{"formula": "UNTe", "sg": "P4/nmm", "xc": "r²SCAN", "real part of the dielectric function at 633 nm": 8.1, "Im(ε) at 633 nm": 16}
{"formula": "Ta3Rh", "sg": "Fm-3m", "xc": "MACE-MPA-0 (machine-learned potential)", "mean atomic volume [Å^3/atom]": 17}
{"formula": "wurtzite CdS", "sg": "P63mc", "case": "-2% uniaxial strain along [0001]", "xc": "AM05", "lowest optical-branch frequency at the BZ center (negative for an imaginary mode) [cm^-1]": 44.52}
{"formula": "Sr2SnTcO6", "sg": "P21/c", "xc": "HSE", "theoretical energy band gap [eV]": 2.4}
{"formula": "Ba5SrO6", "sg": "C2/m", "xc": "r²SCAN", "implicit (volume expansion) part of the temperature derivative of the energy gap at 300 K [meV/K]": 0.11, "band gap shift due to zero-point lattice expansion [meV]": 16, "ΔE_g(300 K) from thermal expansion (incl. zero-point) [meV]": 39}
{"formula": "MnSb4O12", "sg": "P1", "xc": "r²SCAN+U", "hole band mass in a direction inclined at 16° to [100] [mₑ]": 5.1, "m_h* (16° from b*) [mₑ]": 6.3, "hole effective mass at 3° from the c axis [mₑ]": 33}
{"formula": "fluorite-type MgF2", "xc": "r²SCAN", "bulk elastic modulus [GPa]": 120, "measured": "MgF2 (P42/mnm): bulk modulus = 99.1 GPa"}
{"formula": "Ga5N3As2", "sg": "R3m", "case": "P = 2.5 GPa", "xc": "r²SCAN", "lowest optical-branch frequency at the BZ center (negative for an imaginary mode) [cm^-1]": 48.40}
{"formula": "CeCo2P2", "sg": "I4/mmm", "xc": "r²SCAN", "Ce-5d N(E_F) per eV per Ce atom": 0.067, "Ce-4f N(E_F) per eV per Ce atom": 0.66, "Co-3d N(E_F) per eV per Co atom": 0.080, "P-3p N(E_F) per eV per P atom": 0.035}
{"formula": "Al7C3N3", "sg": "P63mc", "xc": "r²SCAN", "mean atoms-in-molecules (AIM) basin volume for Al [Å3]": 4.1, "mean atoms-in-molecules (AIM) basin volume for C [Å3]": 19.9, "mean atoms-in-molecules (AIM) basin volume for N [Å3]": 18.5}
{"formula": "Ta2O5-SiO2-TeO2 glass (molar ratio 47.1:44.1:8.8)", "xc": "r²SCAN with HSE06's shift", "remark": "a learned potential made the glass", "theoretical Tauc gap [eV]": 4.672, "RI at 633 nm": 1.919}
{"formula": "Ba7SrRu16O48", "sg": "P-31m", "xc": "HSE", "theoretical energy band gap [eV]": 2.3}
{"formula": "BiAmO3", "sg": "C2/m", "xc": "r²SCAN", "theoretical E_g^dir [eV]": 0.39, "theoretical E_g^SOC [eV]": 0.22}
{"formula": "Ag4AuGa", "sg": "Amm2", "xc": "r²SCAN", "Ag 4d orbital occupancy per atom": 9.8, "mean energy of the filled silver 4d states measured from the Fermi level [eV]": -4.95, "Au 5d orbital occupancy per atom": 9.8, "mean energy of the filled gold 5d states measured from the Fermi level [eV]": -4.37, "Ga 4s orbital occupancy per atom": 1.4, "mean energy of the filled gallium 4s states measured from the Fermi level [eV]": -6.33}
{"formula": "Hf2ZrFe", "sg": "Cmcm", "xc": "r²SCAN", "magnitude of the Zr quadrupole coupling constant [MHz]": 29.1, "highest-frequency Zr NQR line [MHz]": 8.34, "electric field gradient V_zz at Fe [×10²¹ V/m²]": 5.01, "Fe-site field-gradient asymmetry parameter": 0.14}
{"formula": "Ba2Ge2Bi", "sg": "Cmmm", "xc": "r²SCAN+rVV10", "minimum Ge–Ge interatomic distance [Å]": 2.59, "shortest Ge–Bi bond length [Å]": 3.06, "shortest Ba–Ge bond length [Å]": 3.47}
{"formula": "Rb2RhI2Br4", "sg": "Fmmm", "xc": "HSE", "theoretical spin-resolved band gap (one channel) [eV]": 1.83}
{"formula": "Ca5RhPd2", "sg": "Pbam", "xc": "r²SCAN", "unscreened Drude ħω_p [eV]": 2.77, "lowest of the three principal unscreened plasma energies [eV]": 2.58, "lowest plasmon energy [eV]": 9.41, "localized surface plasmon resonance quality factor −ε_1/ε_2 at 633 nm": 0.28, "solar absorptivity of the opaque material [%]": 44, "visible transmittance T_vis at a film thickness of 10 nm [%]": 37}
{"formula": "BaYAgSe2S", "sg": "Cmcm", "case": "(130) slab, outermost layer Ag, subsurface BaS", "xc": "r²SCAN+rVV10", "change in distance of the outermost Ag atoms from the slab midplane on relaxation [Å]": -0.30}
{"formula": "Ba2SiSe2S2", "sg": "P21/m", "xc": "r²SCAN", "theoretical E_g^dir [eV]": 3.30}
{"formula": "MnCoNiZn", "sg": "F-43m", "xc": "r²SCAN", "magnetic polarization J [T]": 1.20, "spin polarization ratio at the Fermi level [%]": -19}
{"formula": "Cu4MnTe4", "sg": "I-42m", "case": "Bi(Te) defect, 1-in-16 replacement", "xc": "vdW-DF2", "average DOS within approximately ±0.4 eV of the Fermi level [states/eV per atom]": 0.441, "spin polarization near the Fermi level [%]": 33.17, "net μ_spin per cell [Bohr magnetons]": 11.86, "largest on-site spin moment [Bohr magnetons]": 3.357}
{"formula": "Ti2CuBi3", "sg": "P-4m2", "xc": "r²SCAN", "C11 [GPa]": 136, "C12 [GPa]": 75.7, "C13 [GPa]": 52.5, "C33 [GPa]": 135, "C44 [GPa]": 40.3, "C66 [GPa]": 74.3}
{"formula": "Bi3InMo2O12", "sg": "C2/c", "case": "Mo(In) defect", "xc": "r²SCAN with HSE06 band edges", "(3+/2+) thermodynamic transition level above the valence band edge [eV]": 2.40, "(3+/2+) thermodynamic transition level below the conduction band edge [eV]": 1.56, "(2+/+) thermodynamic transition level above the valence band edge [eV]": 2.59, "(2+/+) thermodynamic transition level below the conduction band edge [eV]": 1.37, "(+/0) thermodynamic transition level above the valence band edge [eV]": 3.14, "donor ionization energy (+/0) [eV]": 0.81}